HgTl2Pb2 in I4/mmm | DFT (r2SCAN) | R at λ = 450 nm: 74 % | R at λ = 550 nm: 76 % | R at λ = 633 nm: 76 % | R at λ = 650 nm: 76 %
Sc4AuInC2 in P-6m2 | DFT (r2SCAN) | R at λ = 450 nm: 47 % | R at λ = 550 nm: 50 % | R at λ = 633 nm: 45 % | R at λ = 650 nm: 44 %